Simulation summary

crystal & symmetry & case & method & remark & mean electron effective mass [electron masses] \\
\hline
CdGeNa$_{2}$O$_{4}$ & I$\bar{4}$, No. 82 & - & rMGGAC & - & 0.38 \\
S$_{3}$SbSr & C2/m, No. 12 & - & r2SCAN+rVV10 & - & 0.16 \\
K$_{2}$LaTe$_{4}$Y & P2/m, No. 10 & - & r2SCAN+rVV10 & - & 0.59 \\
Li$_{2}$PaSe$_{4}$Tl$_{2}$ & C2/m, No. 12 & - & r2SCAN+rVV10 & - & 5.30 \\
Bi$_{4}$Br$_{2}$Ru & I4/m, No. 87 & - & r2SCAN+D3(BJ) & doubtful: the cell's symmetry or starting geometry may have kept it from a lower structure & 0.60 \\
Cu$_{3}$FO$_{3}$ & P$\bar{1}$, No. 2 & - & DFT (r2SCAN) & - & 1.90 \\
FeNaO$_{8}$W$_{2}$ & P2/c, No. 13 & - & r2SCAN+U & - & 48.00 \\
(NH4)2PO3F·H2O & P21/c & - & r2SCAN+rVV10 & - & 0.55 \\
B$_{2}$PbS$_{4}$ & I422, No. 97 & - & DFT (r2SCAN) & doubtful & 1.18 \\
AgCoF4 & P21/c & - & r2SCAN+U & - & 5.70 \\
C$_{22}$H$_{30}$O$_{4}$S$_{2}$Si$_{2}$ & P$\bar{1}$, No. 2 & - & r2SCAN+rVV10 & - & 10.00 \\
La2W3O12 & C2/c & - & DFT (r2SCAN) & - & 2.40 \\
CsSrAsS4 & P21/m & - & r2SCAN+rVV10 & - & 0.85 \\
Ba$_{4}$BrIN$_{2}$ & R$\bar{3}$m, No. 166 & - & SCAN & - & 0.56 \\
Se$_{2}$W & P$\bar{6}$m2, No. 187 & (0001) in-plane biaxial strain of +1.5% & r2SCAN+D3(BJ) & - & 0.46 \\
H$_{4}$Rb$_{2}$Zn & I4/mmm, No. 139 & - & BEEF-vdW & - & 0.38 \\
Br$_{2}$Cu$_{3}$O$_{6}$Te$_{2}$ & C2/m, No. 12 & - & r2SCAN+rVV10 & - & 1.60 \\
alpha-quartz GeO$_{2}$ & - & - & DFT (r2SCAN) & - & 0.41 \\
HgKS & C2/m, No. 12 & - & r2SCAN+rVV10 & - & 0.36 \\
FeO$_{6}$PdTe & P4$_{2}$nm, No. 102 & - & r2SCAN+U & - & 1.60 \\
Al$_{3}$BN$_{6}$Sc$_{2}$ & R3, No. 146 & (0001) in-plane biaxial strain of +3% & hybrid DFT (HSE06) & - & 0.90 \\
Cl$_{7}$IrNa$_{3}$ & Cm, No. 8 & - & r2SCAN+rVV10 & - & 8.00 \\
CrGa$_{2}$InS$_{6}$ & C2/c, No. 15 & - & DFT (r2SCAN) & - & 2.10 \\
Ag$_{2}$BiCl$_{6}$Tl & R$\bar{3}$, No. 148 & - & DFT-PBEsol & - & 0.60 \\